DFT results

Calculations on a LiMg2GaS4(110) slab in I-42m, #121 with band alignment in G0W0 (on r2SCAN's bands) yield a surface ionisation energy by G0W0 at the most stable face of 8.02 eV and a surface electron affinity by G0W0 of 2.73 eV.
Calculations on a LiAl(CO3)2(0001) slab in R-3, #148 with band alignment in G0W0 (on r2SCAN's bands) yield a surface ionisation energy by G0W0 at the most stable face of 8.69 eV and a surface electron affinity by G0W0 at the most stable face of -0.01 eV.
With band alignment in G0W0 (on r2SCAN's bands), we obtain for an orthorhombic dibarium silicate(001) slab in Pnma, #62 a surface ionisation energy by G0W0 at the most stable face of 5.84 eV and a surface electron affinity by G0W0 of -1.68 eV.
Calculations on a Li4Hf3S8(0001) slab in R-3m, #166 with band alignment in G0W0 (on r2SCAN's bands) yield a surface ionisation energy by G0W0 at the most stable face of 5.51 eV and a surface electron affinity by G0W0 of 2.84 eV.